First-principles data

Within PBEsol, monoclinic NiPdGe2 (P21/m, monoclinic) is found to have a volume of the unit cell of 112.8 Å³, a number of atoms in the cell of 8 and a volume per atom of 14.10 Å³.
tetragonal NaGaGeSe4 (I-4, tetragonal) was studied in LDA, where its cell volume V equals 364.3 Å³, its number of formula units Z equals 2 and its volume per atom equals 26.02 Å³.
Within PBEsol, trigonal Ga3Al3As4Sb2 (P3m1, trigonal) is found to have a volume of the conventional unit cell of 299.0 Å³ and a number of atoms in the cell of 12.
rock-salt ZnO (Fm-3m, cubic) was studied in PBE, where its unit cell volume equals 81.66 Å³, its number of formula units Z equals 4 and its volume per atom equals 10.21 Å³.
Within r2SCAN, cubic Sr2TaReO6 (Fm-3m, cubic) is found to have a unit-cell volume (40 atoms) of 514.0 Å³ and a volume per atom of 12.85 Å³.
Within AM05, PtZnAgSb (F-43m) is found to have a volume of the conventional unit cell (16 atoms) of 278.1 Å³.
Within r2SCAN, BaLaMn2O6 (Fm-3m) is found to have a unit cell volume (Z = 4) of 474.4 Å³ and a volume per atom of 11.86 Å³.
Within r2SCAN, orthorhombic CaMn2PN (Cmcm, orthorhombic) is found to have a volume of the conventional unit cell of 290.2 Å³ and a number of formula units Z of 4.
monoclinic Sb8Te3 (C2/m, monoclinic) was studied in r2SCAN+rVV10, where its volume of the unit cell (Z = 2) equals 697.3 Å³ and its volume per atom equals 31.70 Å³.
orthorhombic MoCo5Pt6 (Immm, orthorhombic) was studied in PET-OMat-S (machine-learned potential), where its conventional cell volume equals 329.5 Å³, its number of formula units Z equals 2 and its volume per atom equals 13.73 Å³.
monoclinic AgAuInGaO4 (P21/m, monoclinic) was studied in HSE06, where its unit cell volume equals 214.2 Å³ and its number of formula units Z equals 2.
2H-AlP was studied in GFN1-xTB (tight binding), where its cell volume V (Z = 2) equals 86.07 Å³.
Within r2SCAN+rVV10, hexagonal ThOF2 (P63/mmc, hexagonal) is found to have a unit-cell volume (8 atoms) of 103.0 Å³ and a volume per atom of 12.87 Å³.
Within r2SCAN, rhombohedral LaNa3Te3 (R-3, rhombohedral) is found to have a unit cell volume (hexagonal axes) of 1498 Å³ and a number of atoms in the cell of 42.
NiCu (P-6m2) was studied in PBEsol, where its volume of the unit cell equals 21.53 Å³ and its number of formula units Z equals 1.
cubic Mg7Zn (Fm-3m, cubic) was studied in r2SCAN, where its unit cell volume equals 684.9 Å³, its number of formula units Z equals 4 and its volume per atom equals 21.40 Å³.
monoclinic MgZn3TeS3 (Cm, monoclinic) was studied in r2SCAN+rVV10, where its volume of the unit cell equals 354.6 Å³ and its number of formula units Z equals 2.
Within vdW-DF3-opt2, monoclinic Al3SeS (P2/m, monoclinic) is found to have a volume of the conventional unit cell (10 atoms) of 202.7 Å³ and a volume per atom of 20.27 Å³.
L12 TiNi3 (Pm-3m) was studied in PBE, where its volume of the conventional unit cell equals 46.99 Å³ and its number of formula units Z equals 1.
Sn5C (P-6m2) was studied in r2SCAN+SOC, where its unit cell volume (Z = 2) equals 342.3 Å³.
monoclinic Pd2Cu4Ag (Cm, monoclinic) was studied in r2SCAN, where its cell volume V equals 187.5 Å³ and its number of atoms in the cell equals 14.
tetragonal Cs2GeCl4Br2 (I4/mmm, tetragonal) was studied in HSE06, where its volume of the unit cell (18 atoms) equals 608.6 Å³.
Within HSE06, tetragonal Co2WSi3 (P-4m2, tetragonal) is found to have a volume of the conventional unit cell (Z = 1) of 79.21 Å³.
Within PBEsol, tetragonal Pb (I41/amd, tetragonal) is found to have a cell volume V of 124.4 Å³ and a number of atoms in the cell of 4.